MgI₂ (magnesium iodide) (P3m1) by PET-OMAD-S+D3(BJ) (machine-learned potential) -> cell volume V (9 atoms) 279.2 Å³
Cl6 La1 Rb3 (Fm-3m) by r²SCAN -> unit-cell volume 1600 Å³, number of formula units Z 4, volume per atom 39.99 Å³
Ca2 Cu1 In1 (Pnma) by r²SCAN -> cell volume (16 atoms) 440.2 Å³
TaMn3Pt12 (P4/mmm) by r²SCAN -> unit cell volume 242.2 Å³, number of formula units Z 1, volume per atom 15.14 Å³
Au4 K2 S3 (Pmmn) by r²SCAN -> volume of the unit cell (Z = 2) 435.1 Å³
Mo1 N2 Nb1 (Cm) by PET-MAD-S 1.6 (machine-learned potential) -> unit-cell volume 250.5 Å³, number of formula units Z 6
t-hafnia by PET-OMat-S+D3(BJ) (machine-learned potential) -> volume of the conventional unit cell 66.16 Å³, number of atoms in the cell 6, volume per atom 11.03 Å³
spinel ZFO by RPBE -> unit cell volume 633.9 Å³, number of atoms in the cell 56
Co1 Mn1 Si2 (C2/m) by BEEF-vdW -> unit cell volume (8 atoms) 85.55 Å³, volume per atom 10.69 Å³
Au1 Ca2 Li1 O4 (P4/mmm) by r²SCAN -> unit-cell volume 98.48 Å³, number of atoms in the cell 8, volume per atom 12.31 Å³
Br2 H1 Na1 Zn1 (Pmmm) by SevenNet-0 (machine-learned potential) -> volume of the conventional unit cell (Z = 1) 101.9 Å³
Fr2Rb3KH6 (Cm) by r2SCAN+rVV10 -> unit-cell volume 664.1 Å³, number of formula units Z 2, volume per atom 27.67 Å³
Nb1 Sn1 Ti2 (Cmcm) by GGA-PBEsol -> conventional cell volume 279.9 Å³, number of atoms in the cell 16, volume per atom 17.49 Å³
Ag1 In2 Na1 Te4 (I-4) by r²SCAN -> unit-cell volume (16 atoms) 577.9 Å³
Sc1 Te2 Tl1 (R3m) by HSE -> cell volume (hexagonal axes) 383.9 Å³, number of formula units Z 3
As2 Be1 Ge1 Na2 (P3m1) by PET-OMAD-S (machine-learned potential) -> cell volume 126.8 Å³, number of formula units Z 1
GaBr₃ (gallium(III) bromide) (P2₁/c) by MACE-MPA-0 (a learned potential that was trained on PBE), at its own relaxed structure and not DFT's -> volume of the unit cell (16 atoms) 640.8 Å³
Ba2CuB2O6 (R-3m) by r²SCAN -> unit-cell volume (hexagonal axes, Z = 3) 409.6 Å³, volume per atom 12.41 Å³
Se7 Zn1 (C2) by r2SCAN+rVV10 -> cell volume 409.6 Å³, number of atoms in the cell 16
Ca2 Pt2 Sb1 (C2/c) by r²SCAN -> cell volume 446.0 Å³, number of atoms in the cell 20
Ag1 Cl6 In1 Li2 (R3) by r²SCAN -> unit cell volume (hexagonal axes, Z = 3) 653.4 Å³, volume per atom 21.78 Å³
Cu1 In3 Sb2 Te2 (Cmm2) by r2SCAN+rVV10 -> volume of the unit cell (16 atoms) 518.1 Å³
As2 Mg2 Sr1 (P-3m1) by GGA-PBE -> cell volume 127.2 Å³, number of formula units Z 1
HfRuCoAl (F-43m) by r²SCAN -> conventional cell volume (Z = 4) 228.4 Å³, volume per atom 14.27 Å³
Co3 Fe4 Mn1 (Cmm2) by MACE-MPA-0 (machine-learned potential) -> conventional cell volume 185.0 Å³, number of formula units Z 2
Ag3 C1 Sc1 (Pm-3m) by GGA-PBEsol -> unit cell volume (5 atoms) 79.78 Å³, volume per atom 15.96 Å³
CdI2-type magnesium dichloride by r2SCAN+rVV10 -> cell volume V (3 atoms) 66.24 Å³
Bi1 K1 O6 Ti2 (Amm2) by SevenNet-l3i5 (machine-learned potential) -> conventional cell volume (20 atoms) 254.7 Å³
Cl6 Mg1 Sn1 (R-3) by r²SCAN -> conventional cell volume (hexagonal axes) 571.1 Å³, number of formula units Z 3, volume per atom 23.80 Å³
C1 O4 Sn1 (P4/nbm) by GGA-PBE -> cell volume 105.7 Å³, number of formula units Z 2
ordered Hf₀.₅Zr₀.₅O₂ (P2₁/m) by SevenNet-0 (machine-learned potential) -> cell volume (12 atoms) 138.0 Å³
K₂PtBr₄ (potassium tetrabromoplatinate) (P4/mmm) by r²SCAN -> volume of the unit cell (Z = 1) 238.1 Å³, volume per atom 34.01 Å³